Simulation summary

| Compound | Symmetry | Functional | Result |
|---|---|---|---|
| trigonal MoSTe<sub>3</sub>W | P3m1, #156 | rev-vdW-DF2 | unit-cell volume 139.6 Å³; number of formula units Z 1 |
| hexagonal BaHgSn | P-6m2, #187 | DFT-r2SCAN | conventional cell volume (3 atoms) 103.8 Å³ |
| SrAl3 | P63/mmc | DFT-r2SCAN | cell volume 527.3 Å³; number of formula units Z 6 |
| trigonal AlRu<sub>3</sub>Zr<sub>2</sub> | P-3m1, #164 | MACE-MPA-0 (machine-learned potential) | volume of the unit cell (Z = 1) 97.31 Å³ |
| BeGeN2 | P-4m2 | DFT-HSE06 | unit cell volume 36.56 Å³; number of formula units Z 1; volume per atom 9.140 Å³ |
| AgLiBi2O6 | R3 | PBEsol+D3(BJ) | unit cell volume (hexagonal axes, Z = 3) 388.4 Å³; volume per atom 12.95 Å³ |
| orthorhombic Au<sub>3</sub>CuIn | Pmmn, #59 | DFT-r2SCAN | cell volume V (10 atoms) 183.7 Å³ |
| trigonal C<sub>5</sub>Ge<sub>3</sub>Pb<sub>4</sub>Ta<sub>4</sub> | P3m1, #156 | rev-vdW-DF2 | unit cell volume (16 atoms) 317.1 Å³ |
| trigonal ordered Ga<sub>0.5</sub>In<sub>0.5</sub>Sb | P3m1, #156 | DFT-r2SCAN | cell volume 256.6 Å³; number of atoms in the cell 8 |
| rhombohedral AuSbSn<sub>2</sub> | R3m, #160 | MACE-MPA-0 (machine-learned potential) | conventional cell volume (hexagonal axes, 12 atoms) 326.7 Å³; volume per atom 27.23 Å³ |
| monoclinic SSbScSe<sub>2</sub> | Pm, #6 | PET-OMat-S+D3(BJ) (machine-learned potential) | unit cell volume (10 atoms) 245.8 Å³ |
| trigonal AlInN<sub>4</sub>Sc<sub>2</sub> | P3m1, #156 | DFT-PBEsol | unit-cell volume 108.3 Å³; number of formula units Z 1 |